{"compound": "Ag5F8Sc", "space_group": "I-4, tetragonal", "method": "r2SCAN meta-GGA", "nearest neighbours (Sc–F) [Å]": 2.10, "nearest neighbours (Ag–F) [Å]": 2.35}
{"compound": "PdRh5Sc6", "space_group": "Immm, orthorhombic", "method": "r2SCAN meta-GGA", "nearest neighbours (Sc–Rh) [Å]": 2.77, "nearest neighbours (Sc–Pd) [Å]": 2.81}
{"compound": "Pd8SeZn2", "space_group": "P4/mmm, tetragonal", "method": "r2SCAN meta-GGA", "nearest neighbours (Pd–Se) [Å]": 2.55, "nearest neighbours (Pd–Zn) [Å]": 2.73, "nearest neighbours (Pd–Pd) [Å]": 2.74}
{"compound": "Na2Ni(SeO3)2", "space_group": "P-3", "method": "r2SCAN+U", "nearest neighbours (Se–O) [Å]": 1.71, "nearest neighbours (Ni–O) [Å]": 2.13, "nearest neighbours (Na–O) [Å]": 2.55}
{"compound": "C16H16N2S2", "space_group": "P-1, triclinic", "method": "r2SCAN+rVV10", "nearest neighbours (H–N) [Å]": 1.02, "nearest neighbours (C–H) [Å]": 1.08, "nearest neighbours (C–N) [Å]": 1.33, "nearest neighbours (C–C) [Å]": 1.39, "nearest neighbours (C–S) [Å]": 1.68}
{"compound": "Cs2LuF5", "space_group": "C2/m", "method": "r2SCAN meta-GGA", "nearest neighbours (Lu–F) [Å]": 2.09, "nearest neighbours (Cs–F) [Å]": 2.98}
{"compound": "CuGePd2", "space_group": "Cmcm, orthorhombic", "method": "r2SCAN meta-GGA", "nearest neighbours (Cu–Cu) [Å]": 2.50, "nearest neighbours (Pd–Ge) [Å]": 2.54}
{"compound": "AuGe2La3", "space_group": "Pnma, orthorhombic", "method": "r2SCAN meta-GGA", "nearest neighbours (Au–Ge) [Å]": 2.70, "nearest neighbours (La–Au) [Å]": 3.11}
{"compound": "Hf2N3Y", "space_group": "P-3m1, trigonal", "method": "r2SCAN meta-GGA", "nearest neighbours (Hf–N) [Å]": 2.24, "nearest neighbours (Y–N) [Å]": 2.42}
{"compound": "Br5Cs3Cu2", "space_group": "Pnma, orthorhombic", "method": "r2SCAN+rVV10", "nearest neighbours (Cu–Br) [Å]": 2.33, "nearest neighbours (Cs–Br) [Å]": 3.48}
{"compound": "Ag2AuF", "space_group": "P4/mmm, tetragonal", "method": "r2SCAN meta-GGA", "nearest neighbours (Ag–F) [Å]": 2.59, "nearest neighbours (Au–Au) [Å]": 2.89}
{"compound": "ScMg2Al", "space_group": "Pmmm", "method": "r2SCAN meta-GGA", "nearest neighbours (Mg–Mg) [Å]": 2.99, "nearest neighbours (Sc–Al) [Å]": 2.99}
{"compound": "Na3LuSi2O7", "space_group": "P63/m", "method": "r2SCAN meta-GGA", "nearest neighbours (Si–O) [Å]": 1.61, "nearest neighbours (Lu–O) [Å]": 2.19, "nearest neighbours (Na–O) [Å]": 2.24}
{"compound": "PdPt6Ta", "space_group": "P4/mmm, tetragonal", "method": "r2SCAN meta-GGA", "nearest neighbours (Pt–Pt) [Å]": 2.75, "nearest neighbours (Ta–Pt) [Å]": 2.76, "nearest neighbours (Pd–Pt) [Å]": 2.80}
{"compound": "Ag2AlPdSc4", "space_group": "R-3m, rhombohedral", "method": "r2SCAN meta-GGA", "nearest neighbours (Sc–Pd) [Å]": 2.80, "nearest neighbours (Sc–Ag) [Å]": 2.85, "nearest neighbours (Sc–Al) [Å]": 2.97}
{"compound": "BiGaIn4", "space_group": "Immm, orthorhombic", "method": "r2SCAN meta-GGA", "nearest neighbours (Ga–Ga) [Å]": 2.53, "nearest neighbours (In–Ga) [Å]": 2.88, "nearest neighbours (In–Bi) [Å]": 3.21}
{"compound": "AcCuZr2N4", "space_group": "Cmcm", "method": "r2SCAN meta-GGA", "nearest neighbours (Cu–N) [Å]": 1.98, "nearest neighbours (Zr–N) [Å]": 2.14, "nearest neighbours (Ac–N) [Å]": 2.51}
{"compound": "full-Heusler Fe2GeTi", "space_group": "Fm-3m, cubic", "method": "r2SCAN meta-GGA", "nearest neighbours (Fe–Ge) [Å]": 2.48, "nearest neighbours (Fe–Ti) [Å]": 2.48}
{"compound": "Ca3Sr8", "space_group": "C2/m, monoclinic", "method": "r2SCAN meta-GGA", "nearest neighbours (Ca–Ca) [Å]": 4.15, "nearest neighbours (Sr–Sr) [Å]": 4.15, "nearest neighbours (Sr–Ca) [Å]": 4.16}
{"compound": "Al4GaY", "space_group": "Immm, orthorhombic", "method": "r2SCAN meta-GGA", "nearest neighbours (Al–Al) [Å]": 2.66, "nearest neighbours (Y–Ga) [Å]": 2.99}
{"compound": "C9H10N4O", "space_group": "P-1, triclinic", "method": "r2SCAN+rVV10", "nearest neighbours (H–N) [Å]": 1.01, "nearest neighbours (C–H) [Å]": 1.08, "nearest neighbours (C–N) [Å]": 1.17, "nearest neighbours (C–O) [Å]": 1.36, "nearest neighbours (C–C) [Å]": 1.38}
{"compound": "In4Sn", "space_group": "C2/m, monoclinic", "method": "r2SCAN meta-GGA", "nearest neighbours (In–Sn) [Å]": 3.26, "nearest neighbours (In–In) [Å]": 3.27}
{"compound": "IrMo2Pt", "space_group": "Pmmm, orthorhombic", "method": "r2SCAN meta-GGA", "nearest neighbours (Mo–Mo) [Å]": 2.62, "nearest neighbours (Ir–Ir) [Å]": 2.73, "nearest neighbours (Pt–Pt) [Å]": 2.73}
{"compound": "AsFMg2O4", "space_group": "Cc, monoclinic", "method": "r2SCAN meta-GGA", "nearest neighbours (As–O) [Å]": 1.67, "nearest neighbours (Mg–F) [Å]": 1.95, "nearest neighbours (Mg–O) [Å]": 2.01}